Calculations on sulvanite-type copper tantalum telluride (carriers: electrons, per-atom: 0.1) with r2SCAN meta-GGA yield a r2SCAN superconducting transition temperature at a doping of 0.1 electrons per atom of 0.4 K, a r2SCAN-based critical temperature for superconductivity in anisotropic theory under n-type doping of 0.1 electrons per atom of 0.4 K, a λ (r2SCAN, electron doping of 0.1 e/atom) of 0.40 and a logarithmic average phonon frequency ω_log at a doping of 0.1 electrons per atom in r2SCAN of 9.3 meV.